DFT results

When rhombohedral AgCl6Ta (R-3) ((0001) biaxial strain, ε∥ = +1.5%, ε⊥ = 0) is calculated with PET-OMAD-S+D3(BJ) (machine-learned potential), the lowest optical phonon at the zone centre (negative if imaginary) is 50.95 cm⁻¹.
We ran DFT-PBEsol on KNbO3 (Amm2) (+2.25% shear strain between [001] and [100]) and found that its lowest optical phonon at the zone centre (negative if imaginary) is 133.6 cm⁻¹, its mean electronic relative permittivity is 5.493 and its long-wavelength refractive index (mean over directions) is 2.344. Experimentally, unstrained KNbO3 (Amm2) has an electronic permittivity of 4.5 (single crystal, at 1060 nm, square of refractive index at 1.06 um) and a refractive index of 2.3.
We ran DFT-PBEsol on orthorhombic AsB3PSb (Imm2) (under 6 GPa pressure) and found that its lowest optical phonon at the zone centre (negative if imaginary) is 137.2 cm⁻¹, its mean lattice thermal conductivity at 300 K is 213.6 W/(m K) and its mean lattice thermal conductivity at 300 K with a single isotope of each element is 254.6 W/(m K).
When HgTlAs3O6 (R3) is calculated with DFT (r2SCAN), the lowest optical phonon at the zone centre (negative if imaginary) is 43.20 cm⁻¹.
When CaMnCr4Se8 (F-43m) (+1% uniaxial strain along [111]) is calculated with PET-OMat-S (machine-learned potential), the lowest optical phonon at the zone centre (negative if imaginary) is 74.35 cm⁻¹.
When orthorhombic Pb2S2Se2Ti (Fmm2) is calculated with DFT (r2SCAN), the lowest optical phonon at the zone centre (negative if imaginary) is 39.80 cm⁻¹.
When orthorhombic HfO4Sn (Pmmm) (at the lattice parameters of SnGeO4) is calculated with DFT (r2SCAN), the lowest optical phonon at the zone centre (negative if imaginary) is -154.7 cm⁻¹.
We ran DFT-PBEsol on rhombohedral Cd4MgTe5 (R3m) (under uniaxial strain of +0.75% in the [1-100] direction) and found that its lowest optical phonon at the zone centre (negative if imaginary) is 20.33 cm⁻¹.
When MnP-type PdSi (-1.2% equibiaxial strain in (100)) is calculated with DFT (r2SCAN), the lowest optical phonon at the zone centre (negative if imaginary) is 89.86 cm⁻¹.
We ran DFT-PBEsol on rhombohedral AgAu3Zn4 (R-3m) (under +1.12% shear between [0001] and [11-20]) and found that its lowest optical phonon at the zone centre (negative if imaginary) is 43.60 cm⁻¹.
When orthorhombic O2Si (Ibam) (under 6 GPa pressure) is calculated with HSE06+D3, the lowest optical phonon at the zone centre (negative if imaginary) is 243.1 cm⁻¹.
We ran DFT (r2SCAN) on cubic SnTi3 (Pm-3m) ((001) biaxial strain, ε∥ = +1.6%, ε⊥ = 0) and found that its lowest optical phonon at the zone centre (negative if imaginary) is 148.9 cm⁻¹.
When Ge5Si3 (R3m) (+2.4% uniaxial strain along [11-20], other dimensions held) is calculated with HSEsol, the lowest optical phonon at the zone centre (negative if imaginary) is 62.57 cm⁻¹.
When rhombohedral Al5BiP3Sb (R3m) (under +3.6% shear between [1-100] and [0001]) is calculated with DFT-PBEsol, the lowest optical phonon at the zone centre (negative if imaginary) is 29.36 cm⁻¹.
We ran DFT-PBEsol on hexagonal In2Mg6Pt (P-62m) and found that its lowest optical phonon at the zone centre (negative if imaginary) is 48.67 cm⁻¹.
When cubic Cs3PS4 (I-43m) is calculated with DFT-PBEsol, the lowest optical phonon at the zone centre (negative if imaginary) is 34.05 cm⁻¹, the mean electronic relative permittivity is 3.624, the long-wavelength refractive index (mean over directions) is 1.904 and the birefringence (extraordinary less ordinary index) is 0.000.